{"formula": "tetragonal Pb2TeSe", "sg": "P4/mmm, tetragonal", "xc": "PET-OMat-S (machine-learned potential)", "volume of the conventional unit cell [Å³]": 131.5, "number of formula units Z": 1}
{"formula": "CaGaSi", "sg": "I41md", "xc": "r2SCAN meta-GGA", "volume of the conventional unit cell (12 atoms) [Å³]": 253.6}
{"formula": "tetragonal MgCdSe2", "sg": "I4_1/amd, tetragonal", "xc": "HSE06 hybrid DFT", "volume of the conventional unit cell [Å³]": 349.1, "number of formula units Z": 4}
{"formula": "trigonal Ag2TlGaO4", "sg": "P-3m1, trigonal", "xc": "GGA-PBEsol", "volume of the conventional unit cell [Å³]": 110.6, "number of formula units Z": 1}
{"formula": "tetragonal La2Mn2O3Se2", "sg": "I4/mmm, tetragonal", "xc": "r2SCAN meta-GGA", "volume of the conventional unit cell (Z = 2) [Å³]": 323.6}
{"formula": "orthorhombic Nd3FeO6", "sg": "Cmc2_1, orthorhombic", "xc": "r2SCAN meta-GGA", "volume of the conventional unit cell [Å³]": 598.4, "number of formula units Z": 4}
{"formula": "cubic ScN", "xc": "GGA-PBE", "volume of the conventional unit cell [Å³]": 91.75, "number of formula units Z": 4}
{"formula": "orthorhombic Sc2ZrAs2Se2", "sg": "Pmmm, orthorhombic", "xc": "DFT-LDA", "volume of the conventional unit cell (Z = 1) [Å³]": 148.4, "volume per atom [Å³]": 21.20}
{"formula": "tetragonal Na2MgSnS4", "sg": "I-4, tetragonal", "xc": "r²SCAN+rVV10", "volume of the conventional unit cell [Å³]": 397.0, "number of atoms in the cell": 16}
{"formula": "tetragonal Pb3ZrTi2O9", "sg": "P4/mmm, tetragonal", "xc": "r2SCAN meta-GGA", "volume of the conventional unit cell [Å³]": 195.1, "number of formula units Z": 1, "volume per atom [Å³]": 13.00}
{"formula": "LaAlO3", "sg": "P21/m", "xc": "r2SCAN meta-GGA", "volume of the conventional unit cell (10 atoms) [Å³]": 140.6}
{"formula": "tetragonal Hf3Zn2In", "sg": "P4/mmm, tetragonal", "xc": "LAK", "volume of the conventional unit cell (6 atoms) [Å³]": 119.0}
{"formula": "BaMgAsCl", "sg": "P4/nmm", "xc": "PET-MAD-S 1.6 (machine-learned potential)", "volume of the conventional unit cell [Å³]": 222.6, "number of atoms in the cell": 8, "volume per atom [Å³]": 27.82}
{"formula": "monoclinic K2PbSSe", "sg": "P2_1/m, monoclinic", "xc": "r2SCAN meta-GGA", "volume of the conventional unit cell [Å³]": 365.1, "number of atoms in the cell": 10}
{"formula": "monoclinic NaAgPbSe2", "sg": "P2/c, monoclinic", "xc": "PET-OMat-S (machine-learned potential)", "volume of the conventional unit cell [Å³]": 285.7, "number of atoms in the cell": 10}
{"formula": "cubic Fr2MoAgCl6", "sg": "Fm-3m, cubic", "xc": "r2SCAN meta-GGA", "volume of the conventional unit cell (40 atoms) [Å³]": 1146}